Calculated properties

BEEF-vdW run on Ba₂Sc₂Cu₂Te₃Se₃ in Cm (remark: doubtful: it includes the strain energy of another functional's geometry) finished: energy of mixing from BaScCuTe3 and BaScCuSe3 in the Cmcm structure = 21.22 meV/atom